With DFT (r2SCAN), we obtain for YSc2AuO in P4/mmm a convex hull distance ΔE_hull of 91 meV atom⁻¹, an E_coh of 5.36 eV atom⁻¹, an electronic DOS g(EF) of 0.72 per eV per atom, an unrenormalized Sommerfeld coefficient γ0 of 8.50 mJ/(mol K²), a density of 7.25 g/cc and a ΔHf (incl. SOC) of -1.693 eV atom⁻¹.
Calculations on VSnS2Se2 in P-3m1 (on the lattice of NbSnS2Se2) with PBEsol+DMFT yield an electronic specific heat coefficient Cel/T of 29.100 mJ/(mol K²).
Calculations on Ga4SnO7 in Pmn21 with DFT (r2SCAN) yield a Cv (T = 50 K) of 48 J/(mol K), a Cv (T = 100 K) of 108 J/(mol K), a Cv (T = 200 K) of 182 J/(mol K), a Cv (T = 298 K) of 226 J/(mol K), a Cv (T = 600 K) of 275 J/(mol K) and a Cv (T = 1000 K) of 290 J/(mol K).
With r²SCAN+U, we obtain for lithium vanadium diphosphate (LiVP2O7) in P2_1, No. 4 a vibrational entropy S_vib at T = 100 K of 32 J/(mol K), a vibrational entropy S_vib at T = 200 K of 97 J/(mol K), a vibrational entropy S_vib at T = 298 K of 157 J/(mol K), a vibrational entropy S_vib at T = 600 K of 302 J/(mol K) and a vibrational entropy S_vib at T = 1000 K of 429 J/(mol K).